S₄TaW (R3m, rhombohedral), P incorporated on the S sublattice (P_S) (site 4 of 4), 1 in every 16 substituted by mBEEF (remark: doubtful: it includes the strain energy of another functional's geometry) → substitutional energy 2.16 eV
ordered In₀.₆Al₀.₄P (C2/m, monoclinic), Cd incorporated on the Al sublattice (Cd_Al), 1 in every 6 substituted by GGA-PBEsol → substitutional energy 1.05 eV
AgBaGaGe₂ (I-4m2, tetragonal), Pb incorporated on the Ga sublattice (Pb_Ga), 1 in every 5 substituted by GGA-PBEsol → substitutional energy 0.66 eV
CrB-type zirconium monosilicide, Ge incorporated on the Si sublattice (Ge_Si), 1 in every 12 substituted by r²SCAN → substitutional energy 0.28 eV
Ga₂In (Fd-3m, cubic), Hg incorporated on the In sublattice (Hg_In), 1 in every 8 substituted by GGA-PBEsol (remark: doubtful) → substitutional energy -0.01 eV
Ag₅Cu₂ (R-3m, rhombohedral), In incorporated on the Ag sublattice (In_Ag) (site 1 of 3), 1 in every 20 substituted by GAM (remark: doubtful) → substitutional energy -0.26 eV
4Hb-tantalum diselenide (P6₃/mmc, hexagonal), Bi incorporated on the Ta sublattice (Bi_Ta) (site 1 of 2), 1 in every 16 substituted by LDA (remark: doubtful: it includes the strain energy of another functional's geometry) → substitutional energy 3.55 eV
HfIn₂ (P4/mmm, tetragonal), Hg incorporated on the In sublattice (Hg_In), 1 in every 16 substituted by MACE-MPA-0 (machine-learned potential) → substitutional energy 0.26 eV
eulytine (bismuth orthosilicate), Ag incorporated on the Si sublattice (Ag_Si), 1 in every 6 substituted by GGA-PBEsol → substitutional energy 10.91 eV
orthorhombic ruthenium diboride, vanadium incorporated on the Ru sublattice, 1 in every 8 substituted by r²SCAN → substitutional energy -0.99 eV
germanium nitride (I4₁/amd, tetragonal), Mn incorporated on the Ge sublattice (Mn_Ge) (6-fold site), 1 in every 12 substituted by HSE (remark: doubtful: it includes the strain energy of another functional's geometry) → substitutional energy -0.37 eV
In2ZrSe3 (P21/m), As substituting for Se (3-fold site), 1 in 12 by rVV10 → substitutional energy 1.29 eV
CuTi₅ (Cmmm, orthorhombic), Ni incorporated on the Cu sublattice (Ni_Cu), 1 in every 6 substituted by HSE → substitutional energy -0.48 eV
Zr5Sn3 (P63/mcm), Al substituting for Sn, 1 in 12 by HSE (remark: doubtful: it includes the strain energy of another functional's geometry) → substitutional energy 0.48 eV
AuLa₂Si₂Zn (P-6m2, hexagonal), Y incorporated on the La sublattice (Y_La), 1 in every 8 substituted by GGA-PBEsol → substitutional energy 0.01 eV
Ir₂PdSn₄ (R-3m, rhombohedral), Pb incorporated on the Sn sublattice (Pb_Sn) (6-fold site), 1 in every 16 substituted by optB88-vdW (remark: doubtful: it includes the strain energy of another functional's geometry) → substitutional energy 0.44 eV
HfS₄Sn (Imma, orthorhombic), Al incorporated on the Hf sublattice (Al_Hf), 1 in every 4 substituted by MS2 (remark: doubtful: it includes the strain energy of another functional's geometry) → substitutional energy 2.73 eV
NbO₄V (P2/c, monoclinic), F incorporated on the O sublattice (F_O) (next to 2 Nb and 1 V), 1 in every 16 substituted by r²SCAN → substitutional energy -0.37 eV
IrAs3 (Im-3), Pd substituting for Ir, 1 in 8 by r²SCAN → substitutional energy 1.55 eV
Nb₅Te₄ (I4/m, tetragonal), Mn incorporated on the Nb sublattice (Mn_Nb) (7-fold site), 1 in every 15 substituted by r²SCAN → substitutional energy -0.33 eV
ordered Ta₂.₅Nb₀.₅Rh (P-4m2, tetragonal), W incorporated on the Nb sublattice (W_Nb), 1 in every 4 substituted by optB88-vdW (remark: doubtful: it includes the strain energy of another functional's geometry) → substitutional energy 0.40 eV
RuPS (P21/c), Se substituting for S, 1 in 12 by LDA (remark: doubtful: it includes the strain energy of another functional's geometry) → substitutional energy 0.80 eV
cubic titanium disulfide (Fd-3m, cubic), Hf incorporated on the Ti sublattice (Hf_Ti), 1 in every 16 substituted by mBEEF (remark: doubtful: it includes the strain energy of another functional's geometry) → substitutional energy -0.84 eV
Ta2Si (I4/mcm), Mg substituting for Ta, 1 in 16 by HSE → substitutional energy 1.69 eV